Simulation summary

When monoclinic PaBaBr6 [#12] is calculated with r2SCAN+rVV10, the site moments (Pa) is 0.96 μB.